Simulation summary

ε-Ag$_{3}$Sn (001) surface (space group Pmmn), another cut / r²SCAN / work function 4.3 eV
BaPdO3 (space group Pm-3m), (211) surface / r²SCAN / work function 5.5 eV
U2Ti (space group P6/mmm), (10-12) surface / r²SCAN / work function 3.5 eV
Y$_{2}$CuGe$_{6}$ (001) surface (space group Amm2), terminated by 2 Ge over 2 Ge and Cu / r²SCAN / work function 4.4 eV
Ti$_{5}$Si$_{3}$B (10$\bar{1}$0) surface (space group P6$_{3}$/mcm) / r²SCAN / work function 4.6 eV
HgSnBi$_{2}$ (110) surface (space group Fm$\bar{3}$m), 5.4 Å film / WC (remark: doubtful) / work function 4.2 eV
AlB2-type ThSi$_{2}$ (10$\bar{1}$0) surface / r²SCAN / work function 4.4 eV
UAsP (100) surface (space group P4/nmm), terminated by UAsP over UAsP / r²SCAN / work function 4.0 eV
Cs$_{2}$Hf$_{3}$Se$_{6}$ (10$\bar{1}$) surface (space group C2/m) / r2SCAN+rVV10 / work function 2.7 eV
Sr$_{3}$Zn$_{3}$Al (001) surface (space group C2/m), terminated by SrZn over SrZn, SrZn and SrZn / r²SCAN / work function 2.7 eV
Ru2B3 (space group P63/mmc), (10-10) surface, ending in Ru2B3 over Ru2B3 / r²SCAN / work function 5.0 eV
TiW (011) surface (space group Amm2), terminated by a half-occupied layer of Ti over TiW / r²SCAN / work function 3.6 eV
Lu$_{2}$FeAl$_{3}$ (12$\bar{3}$2) surface (space group R$\bar{3}$m) / r²SCAN / work function 3.7 eV
Ca$_{5}$Zn$_{4}$ (001) surface (space group C2/m), terminated by a half-occupied layer of Ca over CaZn / r²SCAN / work function 2.8 eV
Zr$_{4}$SiC$_{3}$ (10$\bar{1}$0) surface (space group P6$_{3}$/mmc) / r²SCAN / work function 3.3 eV